Simulation summary

NiFe3V2O8 (C2/m, no. 12) by r2SCAN → unit-cell volume 290.9 Å³, number of atoms in the cell 28
In3AlN3Sb (Pm, no. 6) by PET-OMat-S (machine-learned potential) → conventional cell volume (Z = 1) 142.6 Å³
stannite BeCu2SnS4 by PBE0-1/3 → unit-cell volume 294.5 Å³, number of formula units Z 2, volume per atom 18.41 Å³
TiAu4 (I4/m, no. 87) by PET-MAD-S 1.6 (machine-learned potential) → cell volume V 170.5 Å³, number of atoms in the cell 10, volume per atom 17.05 Å³
Sr3La4O9 (R32) by PBEsol → conventional cell volume (hexagonal axes, Z = 3) 873.3 Å³
Sr2InSi (C2, no. 5) by PBEsol → volume of the conventional unit cell (Z = 2) 247.4 Å³, volume per atom 30.92 Å³
Ca4AuAgN2 (Amm2, no. 38) by PBEsol → unit cell volume 309.6 Å³, number of atoms in the cell 16
YAuO2 (R-3m, no. 166) by r2SCAN → unit cell volume (hexagonal axes) 198.1 Å³, number of atoms in the cell 12
Sn (Fm-3m) by r2SCAN → cell volume V (4 atoms) 109.3 Å³, volume per atom 27.32 Å³
GaAl3As2Bi2 (Cm) by PET-OMAD-S (machine-learned potential) → unit-cell volume 432.5 Å³, number of formula units Z 2, volume per atom 27.03 Å³
diamond-cubic Ge by PET-OMAD-S (machine-learned potential) → unit cell volume 182.5 Å³, number of atoms in the cell 8
La2CdIrO6 (P21/c) by PBE → conventional cell volume 279.0 Å³, number of formula units Z 2
LaNiAgSi2 (P4/nmm, no. 129) by r2SCAN+rVV10 → unit-cell volume 175.8 Å³, number of formula units Z 2
YRu2Si2 (I4/mmm, no. 139) by PET-MAD-S 1.6 (machine-learned potential) → unit-cell volume (10 atoms) 164.2 Å³
Mg(BF4)2 (R-3) by r2SCAN → volume of the conventional unit cell (hexagonal axes, Z = 3) 408.5 Å³
Co2Sn3 (P-3m1) by OFR2 → unit cell volume (Z = 1) 86.44 Å³
Rb2Gd2Ti3O10 (I4/mmm, no. 139) by PBE+U → unit-cell volume (Z = 2) 466.5 Å³, volume per atom 13.72 Å³
cubic SrTiO3 (Pm-3m, no. 221) by r2SCAN → unit cell volume 59.65 Å³, number of atoms in the cell 5
Mg3Zn2Se5 (I-4m2) by PBEsol+D3 → cell volume V (20 atoms) 488.6 Å³, volume per atom 24.43 Å³
Pb3Cu8ZnO8 (P2/c, no. 13) by r2SCAN+U → cell volume V (Z = 2) 580.8 Å³
BaTe3 (P-421m, no. 113) by PBEsol → conventional cell volume (Z = 2) 266.7 Å³
NbWO5 (C2/c, no. 15) by r2SCAN+U → unit cell volume 343.0 Å³, number of formula units Z 4
Hf6Ru7Ga16 (Fm-3m, no. 225) by r2SCAN → volume of the unit cell 1843 Å³, number of atoms in the cell 116, volume per atom 15.89 Å³
NiAl2 (Fm-3m, no. 225) by r2SCAN → unit cell volume 179.3 Å³, number of formula units Z 4